Computed values

We ran HSE06 hybrid DFT on Ti5Mo (space group P-3m1) (on the lattice of V5Mo) (remark: doubtful: it relaxed to a cell whose proportions differ from the given one's by over 8%) and found that its DOS within ~0.2 eV of EF is 0.791 states/eV per atom, its elastic constant C11 is 274.2 GPa, its elastic constant C12 is 324.0 GPa, its elastic constant C13 is 188.8 GPa, its elastic constant C33 is 384.1 GPa and its elastic constant C44 is 42.95 GPa. When Ni4Cu3 (space group I4/mmm, no. 139) (+1.5% (001) biaxial strain, out-of-plane dimension fixed) is calculated with DFT (PBEsol), the DOS within ~0.2 eV of EF is 1.237 states/eV per atom, the degree of spin polarisation around EF is -65.72 %, the largest local magnetic moment (spin contribution) is 0.473 μ_B, the energy difference ΔE with respect to the unstrained lattice is 6.404 meV/atom and the average in-plane stress (tensile positive) is 6.011 GPa. When V2MoCr (space group Fm-3m) is calculated with r²SCAN-L, the DOS within ~0.2 eV of EF is 0.897 states/eV per atom and the avg. Fermi velocity vF is 4.818 10⁵ m/s. When the (11-20) surface plane of PdPt2NiGe2 (space group P3m1, no. 156) (8.0 Å thick film) is calculated with r2SCAN meta-GGA, the DOS within ~0.2 eV of EF is 0.552 states/eV per atom. We ran HSE12s on YPd6Al (space group P4/mmm, no. 123) and found that its DOS within ~0.2 eV of EF is 0.373 states/eV per atom. We ran DFT (PBEsol) on the (100) surface plane of Ti2WSi2 (space group P4/mbm, no. 127) (9.7 Å thick film) and found that its DOS within ~0.2 eV of EF is 0.746 states/eV per atom. We ran HSE06 hybrid DFT on TiVW2 (space group Cmmm) and found that its DOS within ~0.2 eV of EF is 0.813 states/eV per atom and its avg. Fermi velocity vF is 4.379 10⁵ m/s. We ran BEEF-vdW on the (100) surface of Ba2Ag3Se2S2 (space group I4/mmm) (4.8 Å film) and found that its DOS within ~0.2 eV of EF is 0.495 states/eV per atom. When Mn6O (space group P-31m, no. 162) is calculated with DFT-LDA, the DOS within ~0.2 eV of EF is 1.135 states/eV per atom. We ran DFT (PBEsol) on CuPtSb (space group F-43m) and found that its DOS within ~0.2 eV of EF is 0.460 states/eV per atom, its avg. Fermi velocity vF is 8.781 10⁵ m/s, its Drude plasma energy ħω_p averaged over directions is 7.085 eV and its directionally averaged resistivity–mean free path product is 8.618 10⁻¹⁶ Ω m². When PtZn7Ni (space group Fmm2, no. 42) is calculated with DFT (PBEsol), the DOS within ~0.2 eV of EF is 0.317 states/eV per atom, the arithmetic mean of the Voigt and Reuss shear moduli is 39.35 GPa, the VRH Young's modulus is 107.0 GPa, the Poisson's ratio from the Hill-averaged bulk and shear moduli is 0.360, the longitudinal sound velocity vl (polycrystalline) is 4.274 km s⁻¹ and the aggregate shear-wave velocity VS is 1.999 km s⁻¹. We ran r2SCAN meta-GGA on the (100) surface plane of TaPd (space group P4/nmm, no. 129) (4.9 Å thick film) and found that its DOS within ~0.2 eV of EF is 0.883 states/eV per atom. We ran r²SCAN+rVV10 on TiCo7 (space group P-6m2, no. 187) (remark: doubtful) and found that its DOS within ~0.2 eV of EF is 0.906 states/eV per atom, its degree of spin polarisation around EF is -70.41 % and its largest local magnetic moment (spin contribution) is 1.854 μ_B. We ran HSE06 hybrid DFT on Hf4NiGe (space group I422) (remark: doubtful: the average over energy may be far from the value at the Fermi level itself, and can even change the other way) and found that its DOS within ~0.2 eV of EF is 0.826 states/eV per atom. We ran r²SCAN-L on Cu7Si (space group Fm-3m, no. 225) (uniaxial strain ∥ [110]: +1%) and found that its DOS within ~0.2 eV of EF is 0.263 states/eV per atom, its energy difference ΔE with respect to the unstrained lattice is 0.072 meV/atom and its uniaxial normal stress (compression negative) is 1.625 GPa. When SrPtCd6 (space group P4/mmm, no. 123) (in the SrPtIn6 lattice) is calculated with DFT (PBEsol), the DOS within ~0.2 eV of EF is 0.531 states/eV per atom. When CdNbNi2 (space group P4/mmm, no. 123) (in the CdNbPt2 lattice) is calculated with WC, the DOS within ~0.2 eV of EF is 0.804 states/eV per atom. We ran HSE06 hybrid DFT on WRh2Al (space group P4/mmm, no. 123) (biaxially strained by +1% in the (100) plane) and found that its DOS within ~0.2 eV of EF is 0.205 states/eV per atom, its avg. Fermi velocity vF is 8.675 10⁵ m/s, its energy difference ΔE with respect to the unstrained lattice is 4.870 meV/atom and its average in-plane stress (tensile positive) is 5.681 GPa. Measurements on unstrained Pd (Fm-3m) find a plasma energy of 6.5 eV (crystalline, Drude fit). When Pd (space group Fm-3m) (+1.2% uniaxial strain along [110]) is calculated with DFT-LDA, the DOS within ~0.2 eV of EF is 2.143 states/eV per atom, the avg. Fermi velocity vF is 3.006 10⁵ m/s, the Drude plasma energy ħω_p averaged over directions is 7.664 eV, the directionally averaged resistivity–mean free path product is 3.952 10⁻¹⁶ Ω m², the energy difference ΔE with respect to the unstrained lattice is 1.036 meV/atom and the uniaxial normal stress (compression negative) is 1.774 GPa. We ran MS-B86bl on CoNiAgCu (space group Pmm2, no. 25) and found that its DOS within ~0.2 eV of EF is 0.650 states/eV per atom, its avg. Fermi velocity vF is 3.948 10⁵ m/s, its degree of spin polarisation around EF is -51.42 % and its largest local magnetic moment (spin contribution) is 2.007 μ_B. We ran r2SCAN meta-GGA on the (100) surface plane of LaSc2Ga2 (space group I4/mmm, no. 139) (6.6 Å thick film) and found that its DOS within ~0.2 eV of EF is 1.304 states/eV per atom. When tungsten (space group Fd-3m, no. 227) is calculated with DFT-LDA, the DOS within ~0.2 eV of EF is 1.359 states/eV per atom. When Hf2TaTe6 (space group C2/m, no. 12) is calculated with r²SCAN+D3(BJ), the DOS within ~0.2 eV of EF is 0.414 states/eV per atom. When Zr2CoSi2 (space group C2/m) (+1.5% uniaxial strain along [001]) is calculated with r2SCAN meta-GGA, the DOS within ~0.2 eV of EF is 0.673 states/eV per atom, the energy difference ΔE with respect to the unstrained lattice is 2.715 meV/atom and the uniaxial normal stress (compression negative) is 3.674 GPa.